PET-OMat, harmonic, at constant volume, on a structure that the potential relaxed and DFT didn't gives YC (C2/m) a harmonic heat capacity at 298 K by a learned potential of 41.6 J/(mol K).
a learned potential, harmonic, at constant volume, without any electrons' part, on a structure that the potential relaxed and DFT didn't predicts that rutile GeO2 (P42/mnm) has a harmonic heat capacity at 298 K by a learned potential of 49.2 J/(mol K). As measured, GeO2 (P42/mnm) has a heat capacity of 50.166 J/(mol K) (crII, 298.15 K).